Computed values

PdNbZr2 (space group P4/mmm) was studied in DFT (r2SCAN), where its ΔE_hull equals 40 meV atom⁻¹, its cohesive energy equals 5.81 eV atom⁻¹, its density of states at the Fermi level equals 0.78 per eV per atom, its bare Sommerfeld coefficient equals 7.36 mJ/(mol K²) and its ρ equals 8.20 g/cc.
trigonal barium disilicide (BaSi2) (space group P-3m1) was studied in DFT (PBEsol), where its directionally averaged linear coefficient of thermal expansion (CTE) at room temperature equals 10.29 ppm/°C, its thermodynamic Grüneisen parameter γth at room temperature equals 1.102, its constant-pressure heat capacity at room temperature equals 69.60 J/(mol K) and its S(298.15 K) equals 95.67 J/(mol K). When BaSi2 (Pnma) is measured, the linear thermal expansion coefficient is 8.2 10⁻⁶/K (293 to 923 K).
CuPdV (space group P4/nmm) was studied in DFT (r2SCAN), where its ΔE_hull equals 43 meV atom⁻¹, its cohesive energy equals 4.35 eV atom⁻¹, its density of states at the Fermi level equals 0.57 per eV per atom, its bare Sommerfeld coefficient equals 4.02 mJ/(mol K²) and its ρ equals 9.20 g/cc.
Within DFT (r2SCAN), Sn3InAg4La2 (space group P-4m2) is found to have a ΔE_hull of 23 meV atom⁻¹, a cohesive energy of 3.62 eV atom⁻¹, a density of states at the Fermi level of 0.36 per eV per atom, a bare Sommerfeld coefficient of 8.6 mJ/(mol K²), a ρ of 8.01 g/cc and a formation energy E_f calculated with spin–orbit coupling (SOC) of -0.468 eV atom⁻¹.
Within PBEsol+DMFT, TaNb2ZrS8 (space group P3m1) is found to have a linear specific heat coefficient γ of 23.83 mJ/(mol K²).
Within PBEsol+DMFT, the (0 1 0) RuTaSi surface (space group P21/m) (thickness t = 3.7 Å) is found to have a linear specific heat coefficient γ of 4.872 mJ/(mol K²).
CdCsSb (space group P4/nmm) was studied in r²SCAN+rVV10, where its ΔE_hull equals 0.0 meV atom⁻¹, its cohesive energy equals 2.17 eV atom⁻¹, its density of states at the Fermi level equals 0.09 per eV per atom, its bare Sommerfeld coefficient equals 0.66 mJ/(mol K²), its ρ equals 5.67 g/cc and its formation energy E_f calculated with spin–orbit coupling (SOC) equals -0.536 eV atom⁻¹.
Within r²SCAN+rVV10, amorphous Si82Al18 oxynitride with 68% N (remark: a learned potential made the glass) is found to have a lattice vibrational entropy at room temperature of 1.31 k_B per atom and a zero-point energy (ZPE) of 107 meV atom⁻¹.
CsCl-type RhSc was studied in PBEsol+DMFT, where its linear specific heat coefficient γ equals 1.662 mJ/(mol K²). Experimentally, RhSc (Pm-3m) has a Sommerfeld coefficient of 1.57 mJ/(mol K²) (CsCl type).
Al2O3-doped SiO2 glass (22.7 mol% Al2O3) was studied in r²SCAN+rVV10 (remark: a learned potential made the glass), where its lattice vibrational entropy at room temperature equals 1.72 k_B per atom and its zero-point energy (ZPE) equals 99.8 meV atom⁻¹.
Within PBEsol, harmonic, at constant volume, Ga2Pt3Na (space group P6/mmm) (element: Na) is found to have a harmonic Cv(298 K) from PBEsol of 143.4 J/(mol K).
NbAgS3 (space group Cmcm) was studied in DFT (r2SCAN), where its ΔE_hull equals 2 meV atom⁻¹, its cohesive energy equals 4.43 eV atom⁻¹, its density of states at the Fermi level equals 0.02 per eV per atom, its bare Sommerfeld coefficient equals 0.30 mJ/(mol K²) and its ρ equals 5.28 g/cc.
Hf5Ga2C3 (space group R-3m) was studied in DFT (r2SCAN), where its ΔE_hull equals 9 meV atom⁻¹, its cohesive energy equals 6.94 eV atom⁻¹, its density of states at the Fermi level equals 0.23 per eV per atom, its bare Sommerfeld coefficient equals 5.4 mJ/(mol K²), its ρ equals 11.45 g/cc and its formation energy E_f calculated with spin–orbit coupling (SOC) equals -0.911 eV atom⁻¹.
Y2Ir3Ga9 (space group Cmcm) was studied in DFT (r2SCAN), where its ΔE_hull equals 0.0 meV atom⁻¹, its cohesive energy equals 4.68 eV atom⁻¹, its density of states at the Fermi level equals 0.25 per eV per atom, its bare Sommerfeld coefficient equals 8.4 mJ/(mol K²), its ρ equals 9.93 g/cc and its formation energy E_f calculated with spin–orbit coupling (SOC) equals -0.732 eV atom⁻¹.
LaKGeS4 (space group P21) was studied in r²SCAN+rVV10, where its phonon contribution to the entropy (T = 50 K) equals 30.8 J/(mol K), its phonon contribution to the entropy (T = 100 K) equals 85.4 J/(mol K), its phonon contribution to the entropy (T = 200 K) equals 172.9 J/(mol K), its phonon contribution to the entropy (T = 298 K) equals 233.8 J/(mol K), its phonon contribution to the entropy (T = 600 K) equals 350.0 J/(mol K) and its phonon contribution to the entropy (T = 1000 K) equals 438.2 J/(mol K).
anti-CdI2-type dititanium oxide (Ti2O) (space group P-3m1) (shear strain of +3% between the [11-20] and [1-100] directions) was studied in PBEsol+DMFT, where its linear specific heat coefficient γ equals 3.102 mJ/(mol K²).
Within r²SCAN, harmonic, trigonal yttrium oxysulfide (Y2O2S) is found to have an ω_upper/ω_lower of the lowest phonon gap (r2SCAN, 1 if none) of 1, a zero-point energy (ZPE) calculated with r2SCAN of 53.5 meV atom⁻¹ and a phonon entropy at 298 K calculated with r2SCAN of 109.5 J/(mol K).
AgSc3O (space group Cmcm) was studied in DFT (r2SCAN), where its ΔE_hull equals 72 meV atom⁻¹, its cohesive energy equals 4.96 eV atom⁻¹, its density of states at the Fermi level equals 0.82 per eV per atom, its bare Sommerfeld coefficient equals 9.70 mJ/(mol K²) and its ρ equals 4.99 g/cc.
GaIn2Ca8 (space group C2/m) was studied in DFT (r2SCAN), where its ΔE_hull equals 3 meV atom⁻¹, its cohesive energy equals 2.60 eV atom⁻¹, its density of states at the Fermi level equals 0.27 per eV per atom, its bare Sommerfeld coefficient equals 6.9 mJ/(mol K²) and its ρ equals 2.87 g/cc.
Within PBEsol+DMFT, Ni2Sr2Si5Ge (space group Amm2) is found to have a linear specific heat coefficient γ of 7.66 mJ/(mol K²).
Within DFT (r2SCAN), Pt (space group I4/mmm) is found to have a ΔE_hull of 0.0 meV atom⁻¹, a cohesive energy of 5.68 eV atom⁻¹, a density of states at the Fermi level of 1.07 per eV per atom, a bare Sommerfeld coefficient of 2.52 mJ/(mol K²) and a ρ of 20.93 g/cc. In experiments on Pt (Fm-3m), the Sommerfeld coefficient is 6.7 mJ/(mol K²) (calorimetry). In experiments on Pt (fcc, Fm-3m), the cohesive energy is 5.85 eV per atom and the density is 21.46 g/cm³ (298 K, X-ray density).
Pa2C2S (space group C2/c) was studied in DFT (r2SCAN), where its ΔE_hull equals 0.0 meV atom⁻¹, its cohesive energy equals 7.24 eV atom⁻¹, its density of states at the Fermi level equals 0.45 per eV per atom, its bare Sommerfeld coefficient equals 5.25 mJ/(mol K²), its ρ equals 10.19 g/cc and its formation energy E_f calculated with spin–orbit coupling (SOC) equals -1.068 eV atom⁻¹.
Within a learned potential, harmonic, at constant volume, on a structure that the potential relaxed and DFT didn't, sodium tetrafluoroberyllate (Na2BeF4) (space group Ama2) (element: Na) is found to have a lattice specific heat Cv at 298 K (harmonic phonons, ML potential) of 137.9 J/(mol K).
MoW7 (space group R-3m) was studied in DFT (r2SCAN), where its phonon contribution to the entropy (T = 50 K) equals 15.2 J/(mol K), its phonon contribution to the entropy (T = 100 K) equals 74.4 J/(mol K), its phonon contribution to the entropy (T = 200 K) equals 180.8 J/(mol K), its phonon contribution to the entropy (T = 298 K) equals 254.4 J/(mol K), its phonon contribution to the entropy (T = 600 K) equals 389.6 J/(mol K) and its phonon contribution to the entropy (T = 1000 K) equals 490.4 J/(mol K).